Calculated properties

GaSe (space group P63/mmc) by DFT-PBE => conventional cell volume 86.25 Å³, number of formula units Z 2, volume per atom 21.56 Å³